First-principles data

We ran HISS on the (10-10) facet of Ti3TaNb2Ru6 [P-3m1, trigonal] (11.4 Å thin film) and found that its density of states within about 0.2 eV of the Fermi level is 0.466 states/eV per atom. We ran DFT (LDA) on Hf2VPt [P4/mmm, tetragonal] and found that its density of states within about 0.2 eV of the Fermi level is 0.932 states/eV per atom and its mean Fermi velocity is 3.676 10⁵ m/s. We ran DFT-PBEsol on the (10-10) facet of ZrIrP [P-62m, hexagonal] (22.1 Å thin film) and found that its density of states within about 0.2 eV of the Fermi level is 0.639 states/eV per atom. We ran r²SCAN+D3(BJ) on SnGe3 [P3m1, trigonal] (-3% strain along [11-20], no Poisson relaxation) and found that its density of states within about 0.2 eV of the Fermi level is 0.056 states/eV per atom. When W2CoNiSi2 [R-3m, rhombohedral] is calculated with MGGAC, the density of states within about 0.2 eV of the Fermi level is 0.716 states/eV per atom. When AuBiS [P1, triclinic] (with the lattice vectors of CuBiS) is calculated with DFT-PBEsol, the density of states within about 0.2 eV of the Fermi level is 0.137 states/eV per atom. When cupric oxide (CuO) [P4_2/mmc, tetragonal] is calculated with BLYP, the density of states within about 0.2 eV of the Fermi level is 0.571 states/eV per atom and the mean Fermi velocity is 2.860 10⁵ m/s. We ran vdW-DF3-opt1 on 1T-tantalum disulfide and found that its density of states within about 0.2 eV of the Fermi level is 0.490 states/eV per atom and its mean Fermi velocity is 5.350 10⁵ m/s. We ran DFT-HSE06 on SmCr2Si2 [I4/mmm, tetragonal] (remark: doubtful: the run may have ended in a false, metastable or unconverged electronic or spin state) and found that its density of states within about 0.2 eV of the Fermi level is 0.439 states/eV per atom and its spin polarisation near the Fermi level is 41.63 %. When Nb3RuMo4 [P4/mmm] is calculated with rSCAN, the density of states within about 0.2 eV of the Fermi level is 0.877 states/eV per atom. We ran DFT-r2SCAN on a slab model of the (110) surface of platinum digermanide (PtGe2) (roughly 11 Å in thickness, outermost Pt sites occupied by Ir) and found that its density of states within about 0.2 eV of the Fermi level is 0.441 states/eV per atom. When V2Ta [P-3m1, trigonal] is calculated with DFT (LDA), the density of states within about 0.2 eV of the Fermi level is 1.551 states/eV per atom and the mean Fermi velocity is 3.006 10⁵ m/s. When the (100) facet of Ir2PdSi2 [P4/mbm, tetragonal] (14.0 Å thin film) is calculated with DFT-PBEsol, the density of states within about 0.2 eV of the Fermi level is 0.434 states/eV per atom. When ZnInF6 [R-3, rhombohedral] ([0001]–[1-100] shear strain: +5.4%) is calculated with DFT-HSE06, the density of states within about 0.2 eV of the Fermi level is 0.385 states/eV per atom, the energy relative to the unstrained cell is 3.813 meV/atom and the shear stress is 1.559 GPa. When SrTiN2 [R-3m, rhombohedral] is calculated with DFT-PBEsol, the density of states within about 0.2 eV of the Fermi level is 0.059 states/eV per atom, the shear modulus (Hill average) is 120.0 GPa, the Young's modulus (Hill average) is 292.4 GPa, the elastic constant C11 is 310.8 GPa, the elastic constant C12 is 95.91 GPa and the elastic constant C13 is 85.62 GPa. We ran DFT-PBEsol on Fe2PdAl2B2 [Cmmm, orthorhombic] (-2.4% (001) biaxial strain, out-of-plane dimension fixed) and found that its density of states within about 0.2 eV of the Fermi level is 0.431 states/eV per atom, its spin polarisation near the Fermi level is 1.14 %, its largest spin moment on one atom is 0.951 μB and its mean in-plane stress, positive in tension is -13.22 GPa. We ran GFN1-xTB (tight binding) on Si3Ge6C [R3m] (+2% uniaxial strain along [0001], other dimensions held) and found that its density of states within about 0.2 eV of the Fermi level is 0.117 states/eV per atom. We ran DFT (LDA) on oP10-chromium tetraboride and found that its density of states within about 0.2 eV of the Fermi level is 0.090 states/eV per atom. We ran DFT-PBEsol on MgYIr2Ga2 [P-3m1, trigonal] (ε_biax = -1% in the (0001) plane) and found that its density of states within about 0.2 eV of the Fermi level is 0.291 states/eV per atom, its energy relative to the unstrained cell is 2.982 meV/atom and its mean in-plane stress, positive in tension is -2.898 GPa. We ran DFT-PBEsol on W5Al [P4/mmm, tetragonal] (with the lattice vectors of Cr5Al) and found that its density of states within about 0.2 eV of the Fermi level is 0.606 states/eV per atom. When VPtGe [P21/m] is calculated with DFT-r2SCAN, the density of states within about 0.2 eV of the Fermi level is 0.494 states/eV per atom, the shear modulus (Hill average) is 76.96 GPa, the Young's modulus (Hill average) is 204.6 GPa, the Poisson's ratio (Hill average) is 0.329, the longitudinal speed of sound in a polycrystal is 4.983 km/s and the transverse speed of sound in a polycrystal is 2.514 km/s. We ran r²SCAN+SOC on Pb4SiGe3 [P3m1] (-1.5% biaxial strain in the (10-10) plane) and found that its density of states within about 0.2 eV of the Fermi level is 0.146 states/eV per atom. When LaNbP2 [R-3m, rhombohedral] (with the lattice vectors of LaHfP2) is calculated with r²SCAN-L, the density of states within about 0.2 eV of the Fermi level is 0.460 states/eV per atom and the mean Fermi velocity is 3.468 10⁵ m/s. We ran DFT-PBEsol on Ir5Si [Cmmm, orthorhombic] (with the lattice vectors of Co5Si) and found that its density of states within about 0.2 eV of the Fermi level is 0.517 states/eV per atom.